Formula & Space group & System & Method & Remark & Result & lab value \\
\hline
CrMnRuAs & F-43m & (110) surface, 8.3 Å film & PBEsol+DMFT & - & maximum dynamically screened moment of a d shell in the paramagnetic state 4.219 μ_B; instantaneous d-shell moment (maximum over sites) 4.326 μ_B & - \\
MnSrNa₂I₆ & #146 & - & r2SCAN+U+rVV10 & - & energy above hull (E_hull) 48 meV per atom; D_calc 4.20 g/cm³; formation enthalpy with spin-orbit coupling -1.362 eV atom⁻¹ & - \\
BaNbVO6 & P3 & electrons & HSE06 + SOC & The electrons are so heavy that they may hop rather than move in bands, which the calculation assumes & S (900 K, doping 1e+18 cm⁻³) -886 μV K⁻¹; S (900 K, doping 1e+19 cm⁻³) -688 μV K⁻¹; S (900 K, doping 1e+20 cm⁻³) -489 μV K⁻¹; S (900 K, doping 1e+21 cm⁻³) -291 μV K⁻¹ & - \\
SrCuSb & P63/mmc & - & r2SCAN + SOC & The undoped crystal's own electrons and holes change the coefficient by 10 μV/K or more up to 10¹⁹ per cm³ at 300 K, up to 10¹⁹ at 600 K and up to 10²⁰ at 900 K, and the second set's often at heavier doping and lower temperature too. Those values hang on the overlap, and on giving electrons and holes the same relaxation time. r2SCAN can close a real gap. HSE06 gives these bands a gap of 0.23 eV & intrinsic Saa(600 K) 14 μV K⁻¹; intrinsic Saa(900 K) 25 μV K⁻¹; thermopower S (undoped, c direction, 300 K) -63 μV K⁻¹; thermopower S (undoped, c direction, 600 K) -54 μV K⁻¹; thermopower S (undoped, c direction, 900 K) -61 μV K⁻¹ & - \\
tricalcium silicate & #215 & - & HSE & - & ΔEf -3.07 eV atom⁻¹ & Ca3SiO5 (phase not stated): formation enthalpy = -2929.2 kJ/mol (single crystal, 298 K) \\
NiRu₂Ti & #123 & lattice parameters set to WRu₂Ni values & r²SCAN & - & DOS near EF (about ±0.2 eV) 0.956 states/eV per atom; average electron speed at the Fermi level 4.044 10⁵ m/s; Hill-averaged shear modulus GH 95.09 GPa; E_Hill 251.2 GPa; stiffness matrix element C11 334.2 GPa; stiffness matrix element C12 158.1 GPa & - \\
AlKCs₂P₂ & #72 & - & r2SCAN+rVV10 & - & a-axis electron effective mass 0.30 m₀; electron effective mass along c 0.43 m₀; me* along b 0.44 m₀ & - \\
BiLuSrRaO₆ & #7 & - & r²SCAN & - & electric field gradient (EFG) Vzz at lutetium nuclei 2.05 ×10²¹ V/m²; asymmetry parameter of the electric field gradient at Lu 0.18; size of the Lu NMR quadrupolar coupling CQ 173 MHz; position of the highest-frequency peak in the lutetium NQR spectrum 37.0 MHz; electric field gradient (EFG) Vzz at bismuth nuclei 2.00 ×10²¹ V/m²; asymmetry parameter of the electric field gradient at Bi 0.80 & - \\
Rh₂Mg₅Y & #71 & - & r²SCAN & - & imaginary part of the dielectric constant due to interband transitions at 0.5 eV 67; imaginary part of the dielectric constant due to interband transitions at 0.75 eV 61; imaginary part of the dielectric constant due to interband transitions at 1 eV 47; imaginary part of the dielectric constant due to interband transitions at 1.25 eV 32; imaginary part of the dielectric constant due to interband transitions at 1.5 eV 23; imaginary part of the dielectric constant due to interband transitions at 2 eV 12 & - \\
Y₄BTe₃ & #65 & - & r2SCAN+rVV10 & - & real relative permittivity (n² − k²) at 633 nm 3.8; Im(ε) at 633 nm 6.4 & - \\
alpha-cristobalite gallium phosphate & - & - & r²SCAN & - & vibrational Helmholtz free energy at 50 K 94 meV per atom; vibrational Helmholtz free energy at 100 K 92 meV per atom; vibrational Helmholtz free energy at 200 K 83 meV per atom; vibrational Helmholtz free energy at 298 K 68 meV per atom; vibrational Helmholtz free energy at 600 K -8 meV per atom; vibrational Helmholtz free energy at 1000 K -160 meV per atom & - \\
ThCs₂Cl₆ & #225 & - & HSE & - & ΔEf -2.31 eV atom⁻¹ & ThCs2Cl6 (P-3m1): formation enthalpy = -508.7 kcal/mol, or -2.451 eV/atom (298 K, solution calorimetry) \\
Ru₀.₀₆₇Hg₀.₉₃₃S & #216 & disordered solid solution & r2SCAN+rVV10 & - & mixing energy per atom (ΔE_mix) 40.6 meV per atom; ΔH_mix/[x(1 − x)] 1.305 eV per shared site; net magnetic spin moment μ_spin 0.02 μB per atom; D_calc 7.48 g/cm³; deviation from Vegard's law, (V − V_Vegard)/V_Vegard 0.5 % & - \\
SnHgSe & #67 & - & r2SCAN+rVV10 & - & D_calc 8.30 g/cm³ & - \\
AgPt2Se4 & Fd-3m & - & r²SCAN & metallic, and in good metals electrons carry most of the heat & B/G 5.21; P-wave velocity VP 3.45 km/s; shear wave velocity 1.35 km/s; mean sound velocity vm 1.53 km/s; θD 162 K; κph,min 0.43 W m⁻¹ K⁻¹ & - \\
V₃ZnTl₂F₁₂ & #12 & - & r2SCAN+U & - & ωp 0.69 eV; root-mean-square Fermi velocity 1.53 ×10⁵ m/s; interconnect figure of merit ρλ 166 ×10⁻¹⁶ Ω m²; minimum plasma energy ħω_p 0.04 eV; maximum plasma frequency 1.20 eV; ρ0λ along the best axis 55.7 ×10⁻¹⁶ Ω m² & - \\